First-principles data

| Crystal | Symmetry | System | Theory | Remark | Seebeck coefficient at 600 K and a carrier concentration of 1e+18 cm⁻³ [μV/K] | Seebeck coefficient at 600 K and a carrier concentration of 1e+19 cm⁻³ [μV/K] | Seebeck coefficient at 600 K and a carrier concentration of 1e+20 cm⁻³ [μV/K] | Seebeck coefficient at 600 K and a carrier concentration of 1e+21 cm⁻³ [μV/K] |
|---|---|---|---|---|---|---|---|---|
| C3H11AlOSi | C2/c | holes | HSE06+SOC | The holes are so heavy that they may hop rather than move in bands, which the calculation assumes | 760 | 562 | 363 | 161 |
| Ba2MgUO6 | Fm-3m | electrons | HSE06+SOC | The electrons are so heavy that they may hop rather than move in bands, which the calculation assumes | -821 | -623 | -424 | -220 |